{"compound": "MgSnO2(OH)2", "space_group": "P21/c", "method": "r²SCAN+rVV10", "unit cell volume (Z = 2) [Å³]": 140.6, "volume per atom [Å³]": 8.790}
{"compound": "PaWBeB (protactinium tungsten beryllium boride)", "space_group": "P2_12_12_1", "method": "GGA-PBEsol", "unit cell volume (Z = 4) [Å³]": 218.7, "volume per atom [Å³]": 13.67}
{"compound": "Ta5Se8 (tantalum selenide)", "space_group": "C2/m", "method": "r²SCAN+rVV10", "unit cell volume [Å³]": 565.8, "number of atoms in the cell": 26}
{"compound": "F3H5Lu8O8", "space_group": "R3m", "method": "HSE", "unit cell volume (hexagonal axes) [Å³]": 875.1, "number of atoms in the cell": 72}
{"compound": "ordered InP0.2As0.8", "space_group": "R3m", "method": "r²SCAN", "unit cell volume (hexagonal axes, 30 atoms) [Å³]": 837.9}
{"compound": "HI2Na3", "space_group": "Pnma", "method": "r²SCAN+rVV10", "unit cell volume [Å³]": 642.5, "number of formula units Z": 4}
{"compound": "BiZnF6 (bismuth zinc fluoride)", "space_group": "P-31c", "method": "r²SCAN", "unit cell volume [Å³]": 231.4, "number of formula units Z": 2, "volume per atom [Å³]": 14.46}
{"compound": "La2MgPd5", "space_group": "I4mm", "method": "r²SCAN", "unit cell volume [Å³]": 326.2, "number of atoms in the cell": 16}
{"compound": "CaAuO2", "space_group": "Cmce", "method": "r²SCAN", "unit cell volume (32 atoms) [Å³]": 451.5, "volume per atom [Å³]": 14.11}
{"compound": "H2HfS", "space_group": "Pmmn", "method": "r²SCAN", "unit cell volume (8 atoms) [Å³]": 85.60, "volume per atom [Å³]": 10.70}
{"compound": "LaBa2TaO6", "space_group": "C2/m", "method": "GGA-PBEsol", "unit cell volume [Å³]": 318.6, "number of atoms in the cell": 20, "volume per atom [Å³]": 15.93}
{"compound": "ScZr3N (scandium zirconium nitride)", "space_group": "Pm-3m", "method": "r²SCAN", "unit cell volume (5 atoms) [Å³]": 95.30}
{"compound": "potassium hexafluorostannate(IV)", "space_group": "Fm-3m", "method": "PET-MAD-S 1.6 (machine-learned potential)", "unit cell volume (Z = 4) [Å³]": 592.5}
{"compound": "CNbPV", "space_group": "R3m", "method": "GGA-PBE", "unit cell volume (hexagonal axes) [Å³]": 151.5, "number of formula units Z": 3}
{"compound": "ZnIn2Se2Te2", "space_group": "C2", "method": "SevenNet-l3i5 (machine-learned potential)", "unit cell volume (14 atoms) [Å³]": 447.5, "volume per atom [Å³]": 31.97}
{"compound": "calcium hafnate", "space_group": "C2/m", "method": "SevenNet-0+D3(BJ) (machine-learned potential)", "unit cell volume (20 atoms) [Å³]": 280.6}